First-principles data

Calculations on Ba3GeO (R-3c, #167) (element: Ba) with PET-OMAD, harmonic, on a structure that the potential relaxed and DFT didn't yield an upper-to-lower edge frequency ratio of the lowest phonon band gap (machine-learning potential, 1 if no gap) of 1.11, an E_ZP (ML potential) of 20.5 meV per atom, a vibrational contribution to the entropy at T = 298 K (ML potential) of 233.0 J/(mol K), an average vibrational frequency of Ba from a machine-learning potential of 75 1/cm and a mean force constant of Ba from a machine-learned potential of 57 N/m.
With PBEsol, quasi-harmonic to first order, at constant pressure, with the electrons' part, if any, we obtain for Ce4PdTl12 (Im-3m, #229) a molar heat capacity C_p at 300 K using the PBEsol functional of 454 J/(mol K).